DFT results

Formula & Symmetry & System & Method & Remark & Effective mass of electrons [mₑ] \\
\hline
CuS$_2$TaO$_7$ & Cmcm, no. 63 & - & r2SCAN+D3(BJ) & doubtful & 2.14 \\
NiZnMg$_2$O$_4$ & P2/m, no. 10 & - & r2SCAN+U & - & 0.33 \\
BaCs$_4$P$_6$O$_{18}$ & P31c, no. 159 & - & DFT (r2SCAN) & - & 0.51 \\
AlGeTe$_3$ & P$\bar{3}$1m, no. 162 & 2D form, 2 monolayers & HSE06+D3 & doubtful & 0.23 \\
Mg$_2$BaP$_2$O$_8$ & P$\bar{3}$, no. 147 & biaxially strained by -2% in the (0001) plane & hybrid DFT (HSE06) & - & 0.51 \\
UO$_2$At & Cmcm, no. 63 & - & r2SCAN+rVV10 & - & 3.80 \\
Ga$_2$Ge$_2$O$_7$ & C2/m, no. 12 & - & DFT (LDA) & - & 0.26 \\
C$_4$H$_8$N$_2$O$_5$ & Pnma, no. 62 & - & r2SCAN+rVV10 & - & 3.60 \\
CaSrS$_2$O$_8$ & R$\bar{3}$, no. 148 & +0.8% strain applied along the [0001] axis & LAK & - & 0.48 \\
Na2AlGaSe4 & I-42m & - & DFT (r2SCAN) & doubtful & 0.44 \\
Ga2HfO5 & Cmcm & - & DFT (LDA) & - & 0.35 \\
Cr$_4$BiAgO$_{14}$ & I4, no. 79 & - & DFT (r2SCAN) & - & 13.00 \\